We ran HSE06 with spin–orbit coupling on Ba5Bi2OSe (space group No. 123) and found that its intrinsic thermopower at room temperature is 186 μV/K, its intrinsic thermopower at 600 K is 114 μV/K and its intrinsic thermopower at 900 K is 87 μV/K.

We ran an optimally tuned hybrid (PBE-based) on scandium tellurate (space group No. 150) and found that its optimally tuned α_SR is 26.2 % and its Wannier function spread (tuning orbital) is 1.36 Å².

When RbKGaF5 (space group No. 47) is calculated with DFT (PBEsol), the volume is 17.8 A^3/atom.

When NaDyCu2F8 (space group I422) is calculated with r2SCAN shifted to the HSE06 gap, the RI (long-wavelength limit) is 1.49, the electronic part of the relative permittivity (ε_el) is 2.21, the refractive index n (λ = 589 nm) is 1.49, the long-wavelength birefringence is 0.027, the Δn at 589 nm is 0.029 and the Abbe no. is 84.

When C8H6ClI (space group P1) is calculated with r2SCAN+rVV10, the average QTAIM atomic volume of C is 11.1 Å^3, the average QTAIM atomic volume of H is 6.3 Å^3, the average QTAIM atomic volume of I is 44.6 Å^3 and the average QTAIM atomic volume of Cl is 29.6 Å^3.

When the Zr 3d core level of Zr2InN (space group P63/mmc) (reference: zirconium, in space group 194) is calculated with r2SCAN meta-GGA, the core-level binding energy referenced to the Fermi level is 179.27 eV, the shift in binding energy is 0.47 eV, the initial-state core-level shift is 0.38 eV and the final-state relaxation component of ΔBE is 0.10 eV.

When Bi6AtO12 (space group R-3) is calculated with r2SCAN+rVV10, the hole eff. mass (ab plane) is 11 m0 and the m_h* along c is 1.9 m0.

When Na2LaSbTeS3 (space group No. 6) is calculated with HSE06 hybrid DFT, the formation energy from the elements is -1.28 eV per atom.

When Nb2Ni (space group No. 140) is calculated with SevenNet-0 (machine-learned potential) (remark: without LO-TO splitting), the ω_max(Γ) is 282 1/cm.

We ran r2SCAN meta-GGA on PrEr3S6 (space group No. 11) and found that its NN Er–S separation is 2.63 Å and its NN Pr–S separation is 2.92 Å.

When Hf2ZrTaCo8 (space group No. 160) is calculated with r2SCAN meta-GGA, the orbital-resolved DOS at E_F for Hf 5d (eV⁻¹ per Hf atom) is 0.55, the orbital-resolved DOS at E_F for Zr 4d (eV⁻¹ per Zr atom) is 0.82, the orbital-resolved DOS at E_F for Ta 5d (eV⁻¹ per Ta atom) is 1.52 and the orbital-resolved DOS at E_F for Co 3d (eV⁻¹ per Co atom) is 0.43.

When Mo2Rh9Zn (space group No. 123) is calculated with r2SCAN meta-GGA, the bulk modulus K is 264 GPa.

When Pb5SnSe6 (space group No. 12) is calculated with r2SCAN+rVV10, the average QTAIM atomic volume of Pb is 25.6 Å^3, the average QTAIM atomic volume of Sn is 24.0 Å^3 and the average QTAIM atomic volume of Se is 31.9 Å^3.

When amorphous Ge25Se46S29 is calculated with r2SCAN meta-GGA (remark: a learned potential made the glass), the total dielectric constant (electronic + ionic) is 6.873.

We ran r2SCAN meta-GGA on Ba3Ni(CN)3 (space group P63/m) and found that its interband ε_2 at 3 eV is 2.3 and its interband ε_2 at 5 eV is 1.9.

When Sr2CaPt4Zn3 (space group No. 115) is calculated with r2SCAN meta-GGA, the ε′(633 nm) is -3.2 and the imaginary part of the dielectric constant at a wavelength of 633 nm is 15.

We ran r2SCAN+U on MnFeO4 (space group P2/c) and found that its local magnetic moment on Mn is 2.70 μ_B and its local magnetic moment on Fe is 3.54 μ_B.

When SrMg(100) [Pm-3m] covered by NiSi(111) [Pnma] is calculated with r2SCAN+rVV10, the separation work is 2.53 J/m², the smallest cross-interface atomic separation is 2.42 Å and the contact potential difference is 1.23 eV.

We ran r2SCAN+U on FeP4O12 (space group P21) and found that its m_e* (DOS) is 12 m0, its effective conduction band density of states (300 K) is 1e+21 cm^-3, its ΔE to next CB (same spin) is 0.00 eV, its hole eff. mass is 14 m0, its DOS effective mass m*_DOS (holes) is 8.6 m0 and its valence-band effective DOS at room temperature is 6.3e+20 cm^-3.

We ran r2SCAN meta-GGA on PaCoSn (space group F-43m) (elements: metals) (remark: another defect is cheaper) and found that its lowest antisite pair formation energy is 4.15 eV.

We ran r2SCAN meta-GGA on Ba3InCl3F6 (space group No. 176) and found that its F-site V_zz is 6.45 ×10²¹ V/m² and its EFG asymmetry (F) is 0.03.

When Sr3Pt4Zn4 (space group No. 71) is calculated with r2SCAN meta-GGA, the orbital-resolved DOS at E_F for Sr 4d (eV⁻¹ per Sr atom) is 0.36, the orbital-resolved DOS at E_F for Pt 5d (eV⁻¹ per Pt atom) is 0.21 and the orbital-resolved DOS at E_F for Zn 3d (eV⁻¹ per Zn atom) is 0.009.

When dimagnesium titanate (space group No. 55) is calculated with HSE06+BSE, the exciton binding energy (lowest direct state) is 0.678 eV, the lowest optically allowed excitonic transition energy is 3.673 eV and the real part of the complex refractive index at 589 nm with excitonic effects is 2.171. When Mg2TiO4 (cubic, Fd-3m) is measured, the refractive index is 1.959 (at 589 nm).

We ran r2SCAN+U on Ba3Fe2HfO8 (space group No. 164) and found that its energy offset ΔE to the next same-spin valence band is 0.00 eV.